Simulation summary

HSE06 predicts that ZrCoZn intermetallic (Cmcm) has a B$_0$ of 149 GPa.
r²SCAN+rVV10 predicts that CsKZrCl6 (P-31c) has an electron effective mass m* of 18.00 mₑ.
PBEsol predicts that BaSrMgAs2 (Cmc21) (at 2 GPa) (remark: doubtful) has a mean high-frequency relative permittivity of 9.463 and an orientationally averaged refractive index in the long-wavelength limit of 3.076.
MACE-MPA-0 (machine-learned potential) predicts that Au$_2$SiSe$_2$S (Cmc2$_1$) (remark: doubtful: it relaxed to a cell whose proportions differ from the given one's by over 8%) has a ΔH$_f$ of -0.3 eV/atom.
r²SCAN predicts that the 99Ru Mössbauer parameters of manganese ruthenium phosphide MnRuP (P2$_1$/c) has a Ru Mössbauer isomer shift with respect to ruthenium metal of -0.62 mm/s, an e²qQ for Ru of -0.19 mm/s, a ruthenium electric field gradient (V$_{zz}$) of -2.40 ×10²¹ V/m² and a Ru quadrupolar asymmetry parameter η$_Q$ of 0.73.
r²SCAN with HSE06 band edges predicts that O vacancy in Ba4Hf3O10 (I4/mmm) (site 4e at 0 0 0.07) (remark: further charges may be stable) has a (+2/+1) level relative to the valence band maximum of 3.33 eV, a (+2/+1) level's depth below the conduction band minimum of 1.85 eV, a (+1/0) level relative to the valence band maximum of 4.31 eV and a donor ionization energy (+1/0) of 0.88 eV.
r²SCAN gives Ir$_7$Al intermetallic (Fm-3m) a color coordinate L* of 87, an a* of 1, a CIELAB b* of 0.00 and a C* of 1.
r²SCAN + SOC gives As$_2$Te$_2$Se (R-3m) (remark: The undoped crystal's own electrons and holes change the coefficient by 10 μV/K or more up to 10¹⁸ per cm³ at 600 K and up to 10¹⁹ at 900 K, and the second set's often at heavier doping and lower temperature too. Those values, of which some even have their sign reversed, hang on the gap, and on giving electrons and holes the same relaxation time. r2SCAN usually makes a gap too narrow. HSE06 gives these bands a gap of 0.61 eV) an intrinsic Seebeck coefficient along the a axis at 300 K of -352 μV K⁻¹, an intrinsic Seebeck coefficient along the a axis at 600 K of -162 μV K⁻¹, an intrinsic Seebeck coefficient along the a axis at 900 K of -108 μV K⁻¹, an undoped c-axis Seebeck coefficient at 600 K of 292 μV K⁻¹ and an undoped c-axis Seebeck coefficient at 900 K of 146 μV K⁻¹.